Simulation summary

Formula	Space group	System	Method	Remark	Result	experiment
TiCoRuAl	F-43m	-	r2SCAN with spin–orbit coupling	The undoped crystal's own electrons and holes change the coefficient by 10 μV/K or more up to 10¹⁹ per cm³ at 300 K, up to 10²⁰ at 600 K and up to 10²⁰ at 900 K, and the second set's often at heavier doping and lower temperature too. Those values hang on the gap, and on giving electrons and holes the same relaxation time. HSE06 gives these bands a gap of 0.80 eV	undoped Seebeck coefficient with scattering by density of states (300 K) 226 μV/K; undoped Seebeck coefficient with scattering by density of states (600 K) 147 μV/K; undoped Seebeck coefficient with scattering by density of states (900 K) 117 μV/K	-
TbZn (111) (Pm-3m)/SiO2 (101) (I-42d) interface	-	-	r2SCAN+rVV10	-	shortest distance across 2.12 Å	-
cubic antiperovskite Ca3BiN	-	-	r2SCAN meta-GGA	-	strongest infrared line 306 cm-1; strongest infrared line's intensity 4637 km/mol; total infrared intensity 5180 km/mol; highest polar longitudinal frequency 409 cm-1	-
Ca2CdZn2Se5	I-4m2	-	r2SCAN+rVV10	-	formation energy -1.22 eV per atom	-
RbNbO(SO4)2	Pnma	-	HSE06 hybrid DFT	-	calculated least direct gap 4.63 eV; calculated band gap with spin-orbit coupling 4.63 eV	-
SrAu4ZnIn	I-4m2	-	r2SCAN meta-GGA	-	plasma frequency 5.44 eV; rms Fermi velocity 8.50 ×10⁵ m/s; resistivity times mean free path 15.4 ×10⁻¹⁶ Ω m²; lowest plasma frequency 5.36 eV; highest plasma frequency 5.61 eV; resistivity times mean free path along best axis 15.1 ×10⁻¹⁶ Ω m²	-
TiSi4C4Sn	Cm	-	PET-MAD-S 1.6 (machine-learned potential)	-	bulk modulus 104 GPa	-
C16H13NO3S2	P21	-	r2SCAN with spin–orbit coupling	-	valence spin splitting 0.00 meV; conduction spin splitting 0.00 meV	-
PbSn3Te4	Cmmm	-	r2SCAN+rVV10	-	hole mass (along c) 0.033 m_e; hole mass (along b) 0.037 m_e; hole mass (along a) 0.038 m_e	Pb0.25Sn0.75Te (alloy): hole mass = 0.316 m_e (6.5e+20 carriers per cm³, 77 K, electric susceptibility mass, p-type, infrared reflectivity); Pb0.25Sn0.75Te (alloy, NaCl type, Fm-3m): hole mass = 0.316 m_e (6.5e+20 carriers per cm³, 77 K, susceptibility mass, p-type, Drude fit, infrared reflectivity)
C8H20BiCuI5N	P-1	-	r2SCAN shifted to the HSE06 gap with spin–orbit coupling	-	refractive index at long wavelengths 2.06; electronic permittivity 4.26; refractive index at 589 nm 2.29; birefringence at long wavelengths 0.095; birefringence at 589 nm 0.265; onset of direct absorption at 1 per μm 2.26 eV	-
Hf4SiC2	Cmcm	-	r2SCAN meta-GGA	-	interband ε2 (0.5 eV) 43; interband ε2 (0.75 eV) 23; interband ε2 (1 eV) 23; interband ε2 (1.25 eV) 23; interband ε2 (1.5 eV) 17; interband ε2 (2 eV) 12	-
K2HfF6 (potassium hexafluorohafnate)	C2/c	-	r2SCAN meta-GGA	-	mean on site force constant (K) 46 N/m; mean on site force constant (Hf) 466 N/m; mean on site force constant (F) 120 N/m	-
Zr3Ir2NiZnAl2	Amm2	-	HSE12s	-	volume 16.6 Å³ per atom	-
Fe6CoRh	P4/mmm	-	r2SCAN meta-GGA	-	resistivity times mean free path along worst axis 12.8 ×10⁻¹⁶ Ω m²; spin polarisation of current 53 %	-
RbAuO	I4/mmm	-	r2SCAN meta-GGA	-	mean on site force constant (Rb) 39 N/m; mean on site force constant (Au) 203 N/m; mean on site force constant (O) 180 N/m	-
YScGa3	Cmcm	-	r2SCAN meta-GGA	-	mean Bader basin volume (Y) 16.7 Å³; mean Bader basin volume (Sc) 13.0 Å³; mean Bader basin volume (Ga) 24.3 Å³	-
TcO2F	Imma	-	r2SCAN meta-GGA	-	mean Bader basin volume (Tc) 9.8 Å³; mean Bader basin volume (O) 14.2 Å³; mean Bader basin volume (F) 14.1 Å³	-
C10H10CoN4O4	P21/c	-	r2SCAN+rVV10	-	shear modulus 14.8 GPa; Young's modulus 38.9 GPa; Poisson ratio 0.32; density 2.10 g/cm³; hydrostatic bulk modulus 30.3 GPa; universal anisotropy index 2.6	-
CaS3	Aea2	-	r2SCAN+D3(BJ)-ATM	doubtful	mean electronic relative permittivity 5.638; long-wavelength refractive index (mean over directions) 2.374	-
BiCu2AlS4	I-42m	-	r2SCAN meta-GGA	-	bulk modulus 73 GPa	-
CaY2Cu	P4/mmm	-	r2SCAN meta-GGA	-	states at the Fermi level per eV per atom of its element (Ca 3d) 0.67; states at the Fermi level per eV per atom of its element (Y 4d) 0.97; states at the Fermi level per eV per atom of its element (Cu 3d) 0.13	-
Ta24W7Mn	Fmmm	-	r2SCAN meta-GGA	-	density 17.07 g/cm³; energy above competing phases 16 meV/atom; cohesive energy 7.86 eV/atom; states at Fermi level 0.85 per eV per atom	-
BaMg2Sb2(10-11) surface	P-3m1	Mg termination above Sb	r2SCAN+rVV10	-	outer atoms move out from slab middle (Mg) -0.48 Å	-
TlAgMoCl6	P21	-	HSE06 hybrid DFT	-	calculated band gap 0.60 eV	-
K3PuO4(OH)2·2H2O	P21/c	calculated at 300 K	r2SCAN meta-GGA	-	lattice thermal conductivity (a) 1.0 W/(m K); lattice thermal conductivity (b) 0.96 W/(m K); lattice thermal conductivity (c) 1.1 W/(m K)	-
BaWO4 (barium tungstate)	P21/c	carbon dopant on an oxygen site (CO), 4e site at (0.22, 0.73, 0.55), most favorable growth conditions for the defect	r2SCAN with HSE06 band edges	further charges may be stable	formation energy with Fermi level at valence band top (charge 0) 4.20 eV; formation energy with Fermi level at valence band top (charge -1) 7.78 eV	-
ScHfCo10	Pmmm	-	r2SCAN meta-GGA	-	electrons per atom (filled shells, Sc 3d) 1.9; band centre from the Fermi level (filled shells, Sc 3d) -2.38 eV; electrons per atom (filled shells, Hf 5d) 3.1; band centre from the Fermi level (filled shells, Hf 5d) -2.93 eV; electrons per atom (filled shells, Co 3d) 7.8; band centre from the Fermi level (filled shells, Co 3d) -2.90 eV	-
C20H14O2	P-1	fluorine dopant on an oxygen site (FO)	r2SCAN+rVV10 with HSE06 band edges	further charges may be stable	unpaired electrons (charge +1) 0.00; unpaired electrons (charge 0) 1	-
C6H10CoN2O8	C2/c	-	r2SCAN+U+rVV10	-	electron mass (along b) 2.2 m_e; electron mass (at 9° from [101]) 2.6 m_e; electron mass (at 13° from [10−1]) 9.2 m_e	-
ThSi2-type yttrium disilicide	-	(110) plane strained biaxially by +3%, remaining dimensions unchanged	r2SCAN+SOC	-	calculated band gap 0.00 eV	unstrained YSi2 (phase not stated): band gap = 0 eV (metallic, no gap)
Zr19N20	R3m	(01-12) surface	r2SCAN meta-GGA	-	surface energy 2.26 J/m²	-
B2PAs	P-4m2	+1.5% biaxial strain in the (100) plane, other dimensions held	DFT (PBEsol)	without LO-TO splitting	highest zone-center phonon 740 cm⁻¹	-